Simulation summary

Task: estimate the r2SCAN meta-GGA result for N3ScY2 in No. 164.
Answer: unit cell volume 81.36 Å³ and number of formula units Z 1

Q: What does AM05 give for CdHgSe2 in No. 160?
A: The cell volume (hexagonal axes) is 347.6 Å³ and the number of atoms in the cell is 12.

Q: What does DFT (PBEsol) give for CaZr2Co2 in I4/mmm?
A: The unit cell volume is 192.8 Å³ and the number of formula units Z is 2.

Q: What does PET-MAD-S 1.6 (machine-learned potential) give for AsCd4Na4P3 in No. 215?
A: The conventional cell volume is 263.0 Å³, the number of atoms in the cell is 12 and the volume per atom is 21.92 Å³.

Q: What does DFT (PBEsol) give for Au6Si in No. 148?
A: The unit cell volume (hexagonal axes, Z = 3) is 353.6 Å³ and the volume per atom is 16.84 Å³.

Task: estimate the r2SCAN+D4 result for hexagonal gallium monotelluride.
Answer: unit cell volume (8 atoms) 245.3 Å³ and volume per atom 30.66 Å³

Task: estimate the r2SCAN meta-GGA result for Ca2IP in No. 166.
Answer: unit cell volume (hexagonal axes, Z = 3) 357.0 Å³

Q: What does PET-OMAD-S (machine-learned potential) give for S3SeSn2 in No. 166?
A: The volume of the conventional unit cell (hexagonal axes) is 852.0 Å³ and the number of atoms in the cell is 36.

Task: estimate the r2SCAN meta-GGA result for AsLaNRu in No. 129.
Answer: conventional cell volume (Z = 2) 138.4 Å³

Q: What does WC give for caesium cyanide (CsCN) in No. 59?
A: The conventional cell volume is 182.9 Å³ and the number of formula units Z is 2.

Task: estimate the MACE-MPA-0 (machine-learned potential) result for CuLi2PS4 in No. 121.
Answer: unit cell volume 301.4 Å³ and number of formula units Z 2

Task: estimate the optB88-vdW result for Al2GaIn2Sb5 in No. 119.
Answer: unit cell volume 659.8 Å³, number of atoms in the cell 20 and volume per atom 32.99 Å³